Computed values

Cu3Au-type Ni₃Pt by DFT (r2SCAN) => mean Bader effective charge Q_B of Ni 0.23 e, mean Bader effective charge Q_B of Pt -0.70 e
RhPd₅In₆ (space group Cmmm, no. 65) by DFT (r2SCAN) => ρλ along the worst axis 11.6 ×10⁻¹⁶ Ω m²
MgMn₂(PO₄)₂ (space group Amm2, no. 38) by hybrid DFT (HSE06) => computed VBM–CBM gap 4.71 eV
Sr2Pd4Bi3Sb (space group P-4m2) by r²SCAN+rVV10 => computed VBM–CBM gap 0.00 eV
Ba₂PdSi (space group R3m, no. 160) by r²SCAN+rVV10 => electric field gradient (EFG) V_zz at palladium nuclei 12.1 ×10²¹ V/m², η_Q(Pd) 0.00, Pd NQCC (absolute value) 194 MHz, highest ν_NQR(Pd) 58.2 MHz, electric field gradient (EFG) V_zz at silicon nuclei -1.75 ×10²¹ V/m², η_Q(Si) 0.00
Ba₂CuAuO₄ (space group P4/mmm, no. 123), -1% biaxial strain in the (100) plane by DFT (r2SCAN) => electronic DOS in a window of about ±0.2 eV centered on the Fermi energy 0.473 states/eV per atom, DOS spin polarization near E_F -58.49 %, max. atomic spin moment m_s 0.171 μ_B, half-trace of the in-plane stress tensor (compression negative) -1.495 GPa
La₆CoRh₂Au (space group R3, no. 146) by DFT (r2SCAN) => electric field gradient (EFG) V_zz at cobalt nuclei -1.73 ×10²¹ V/m², η_Q(Co) 0.00, Co NQCC (absolute value) 17.5 MHz, highest ν_NQR(Co) 3.76 MHz
MnNiZn₂ (space group Fm3̄m, no. 225) by DFT (r2SCAN) => average Bader volume per Mn atom 11.8 Å3, average Bader volume per Ni atom 13.4 Å3, average Bader volume per Zn atom 12.8 Å3
Ca₂PdZn₅ (space group Cmcm, no. 63) by DFT (r2SCAN) => R at λ = 450 nm 70 %, R at λ = 550 nm 73 %, R at λ = 633 nm 74 %, R at λ = 650 nm 75 %
CsGeON (space group Pca2₁, no. 29) by DFT (r2SCAN) => electric field gradient (EFG) V_zz at cesium nuclei 10.4 ×10²¹ V/m², η_Q(Cs) 0.80, Cs NQCC (absolute value) 0.861 MHz, highest ν_NQR(Cs) 0.172 MHz, electric field gradient (EFG) V_zz at germanium nuclei -5.82 ×10²¹ V/m², η_Q(Ge) 0.45
CaNi₂As₂ (space group P4/nmm, no. 129) by DFT (r2SCAN) => wavelength at the reflectance minimum 450 nm, minimum reflectance of the dip 29 %
Fm3̄m CaS(100) on top of Pnma SrZrO₃(001), fit 3 by r²SCAN+rVV10 => work of separation 0.837 J m-2, smallest cross-interface atomic separation 2.29 angstrom, interface dipole 0.278 eV
LaGeSb (space group Cmcm, no. 63) by r²SCAN+rVV10 => Fermi-level DOS projected onto La 5d orbitals (per eV per La atom) 0.32, Fermi-level DOS projected onto La 4f orbitals (per eV per La atom) 0.071, Fermi-level DOS projected onto Ge 4s orbitals (per eV per Ge atom) 0.007, Fermi-level DOS projected onto Ge 4p orbitals (per eV per Ge atom) 0.19, Fermi-level DOS projected onto Sb 5s orbitals (per eV per Sb atom) 0.040, Fermi-level DOS projected onto Sb 5p orbitals (per eV per Sb atom) 0.23
Fe₂Ga₂VO₈ (space group Cm, no. 8) by r²SCAN+U => spin-spiral stabilization energy relative to the most stable collinear configuration 4.8 meV per magnetic atom, twist rate of the spin spiral 415 ° per nm, pitch length of the magnetic spiral 9 angstrom, deviation from collinearity of the nearest mutually rotated spins in the spin spiral 54 deg
Sb4Se3 (space group R-3m), holes by HSE06+SOC => Seebeck coefficient S at room temperature and doping concentration 1e+18 cm⁻³ 35 μV K⁻¹, Seebeck coefficient S at room temperature and doping concentration 1e+19 cm⁻³ 34 μV K⁻¹
Ba₃Mn₂WO₉ (space group P3̄m1, no. 164) by r²SCAN+U => DOS(E_F) 0.025 per eV per atom